First-principles data

compound & symmetry & system & method & remark & result \\
\hline
CuRh$_2$Mg$_2$Sc$_5$ & P4/mbm & - & DFT (r2SCAN) & - & ρλ product along the least favorable axis 26.7 ×10⁻¹⁶ Ω m² \\
Si$_{31}$C$_{33}$ & P$\bar{4}$3m & - & HSEsol & - & mass per unit volume 3.28 g/cm^3; decomposition energy (negative if stable) 49 meV/atom \\
Fe5Si & Cmmm & - & r2SCAN with spin–orbit coupling & - & magnetocrystalline anisotropy K 0.74 MJ/m³; magneto-crystalline anisotropy energy E$_{MCA}$ 0.064 meV per magnetic atom; magnetic anisotropy field H$_K$ 0.89 T; magnetic hardness parameter κ 0.46; theoretical limit of the magnetic energy product (BH)_max 856 kJ/m³; spin-only saturation magnetization μ₀M_s 2.10 T \\
C$_6$PF$_{15}$ & R$\bar{3}$ & - & r2SCAN+rVV10 & - & average QTAIM charge of C 1.41 e; average QTAIM charge of P 1.38 e; average QTAIM charge of F -0.66 e \\
SnZnAsP & I2$_1$2$_1$2$_1$ & (121) face & r2SCAN+rVV10 & - & E$_{surf}$ 0.91 J m⁻² \\
Bi$_2$YbO$_4$Br & P4/mmm & - & r2SCAN shifted to the HSE06 gap & - & ordinary-ray index of refraction at a wavelength of 589 nm 2.28; RI at 589 nm (along c) 2.19 \\
W$_3$InO$_9$ & P6mm & - & r2SCAN+U & - & total m$_s$ (with SOC) 0.29 μB per formula unit \\
GeSe2 & Fdd2 & - & r2SCAN+rVV10 & - & gravimetric heat capacity at constant volume (298 K) 0.304 J/(g K) \\
Cs3AmSb2O6 & P-3m1 & - & DFT (r2SCAN) & - & distance to the convex hull 0.0 meV/atom; cohesive energy 4.20 eV/atom; mass per unit volume 5.89 g/cm^3; spin-orbit-corrected formation energy per atom -2.003 eV/atom \\
InTl$_2$CsCl$_6$ & R3 & lattice parameters set to CsK$_2$InCl$_6$ values & optB88-vdW & doubtful: the result may owe much to the strain of another method's geometry & computed VBM–CBM gap 3.35 eV \\
ZrHgF$_6$ & Fm$\bar{3}$m & - & DFT (r2SCAN) & - & 5d-projected electron count per Hg site in the occupied bands 9.9; DOS-weighted average of E − E$_{VBM}$ over occupied Hg 5d states -2.97 eV; 4d-projected electron count per Zr site in the occupied bands 1.5; DOS-weighted average of E − E$_{VBM}$ over occupied Zr 4d states -2.96 eV; 2p-projected electron count per F site in the occupied bands 5.6; DOS-weighted average of E − E$_{VBM}$ over occupied F 2p states -2.04 eV \\
Au$_3$AgLi$_4$S$_4$ & C2/m & - & DFT (PBEsol) & without LO-TO splitting & top zone-centre optical mode 403 cm-1 \\
Bi$_4$AgRh$_3$Ba$_2$ & P$\bar{4}$m2 & - & r2SCAN+rVV10 & - & electronic density of states N(E$_F$) with SO coupling 0.65 per eV per atom \\
W(110)/Ta-terminated TaN(10$\bar{1}$2) (tungsten carbide type) & - & - & r2SCAN+rVV10 & - & work of separation W$_{sep}$ 4.82 J m⁻²; adhesion energy W$_{ad}$ (capped at twice the metal's surface energy) 4.82 J m⁻²; contact angle θ 77 deg; interfacial distance 2.10 Å \\
PtMg$_2$Sr & R3m & Ir$_{Pt}$, on 1 of 8 sublattice sites & DFT (PBEsol) & - & substitution energy E$_{sub}$ 1.26 eV \\
Mn$_2$Zn$_4$K$_2$Si$_4$O$_{15}$ & Imm2 & temp. 300 K & r2SCAN+U & - & phonon thermal conductivity in the a direction inside one 100 nm grain 1.1 W/mK; lattice thermal conductivity along the b axis within a single 100 nm grain 0.91 W/mK; grain-interior phonon thermal conductivity parallel to c at 100 nm grain size 1.3 W/mK \\